Computed values

* PbSnTe2 (space group R3m), (10-14) surface, ending in Te over Pb, from the bulk band edges: DFT-HSE06 surface electron affinity (EA) 3.51 eV
* rock-salt YSe (space group Fm-3m): DFT-r2SCAN imaginary part of the interband dielectric function at 3 eV 1.1, imaginary part of the interband dielectric function at 5 eV 5.6
* TaVMoRu (space group P4mm): DFT-r2SCAN tantalum 5d density of states at the Fermi energy per eV per tantalum atom 0.21, vanadium 3d density of states at the Fermi energy per eV per vanadium atom 0.44, molybdenum 4d density of states at the Fermi energy per eV per molybdenum atom 0.21, ruthenium 4d density of states at the Fermi energy per eV per ruthenium atom 0.24
* ScInAl2O6 (space group P2_1/m), (001) surface: DFT-r2SCAN E_surf 1.78 J/m^2
* Sc3O (space group P63/mcm), neutral Sc vacancy, 24-atom cell: DFT-r2SCAN DOS within ~0.4 eV of EF 1.039 states/eV per atom
* B2 NiAl (space group Pm-3m), +4.5% shear strain between [001] and [110]: PET-OMAD-S (machine-learned potential) minimum optical phonon frequency ω_min at the Γ point (imaginary modes negative) 267.4 cm-1
* Rb2Cu(H2P2O7)2·2H2O (space group P-1): r2SCAN and HSE06 frequency of the most intense IR-active phonon 2616 cm-1, highest infrared intensity among the vibrational modes 8669 km/mol, infrared intensity sum 33701 km/mol, highest longitudinal-optic (LO) polar mode frequency 3620 cm-1
* SrZnOSe (space group P6_3mc): DFT-r2SCAN strontium electric field gradient (Vzz) 9.85 ×10²¹ V/m², quadrupole asymmetry parameter for strontium 0.00, Sr quadrupolar coupling magnitude 72.7 MHz, maximum strontium nuclear quadrupole resonance (NQR) frequency 12.1 MHz, zinc electric field gradient (Vzz) -7.12 ×10²¹ V/m², quadrupole asymmetry parameter for zinc 0.00
* Mn2PdF6 (space group Cm): r2SCANh magnetic moment per atom 0.00 μB/atom
* RuO3 (space group P6_322), S_O defect, site fraction 1/18: DFT-PBEsol DOS within ~0.4 eV of EF 0.492 states/eV per atom
* fluorite-type PtAl2, under uniaxial strain of +2.4% in the [111] direction: SevenNet-l3i5 (machine-learned potential) minimum optical phonon frequency ω_min at the Γ point (imaginary modes negative) 190.8 cm-1
* LiCuPa2S5 (space group Cmc2_1): DFT-r2SCAN per-atom electron population of the occupied Cu(3d) states 9.6, mean energy of the filled copper 3d states measured from the valence band edge -2.88 eV, per-atom electron population of the occupied Pa(6d) states 2.6, per-atom electron population of the occupied Pa(5f) states 1.7, mean energy of the filled protactinium 5f states measured from the valence band edge -1.44 eV, per-atom electron population of the occupied S(3p) states 4.5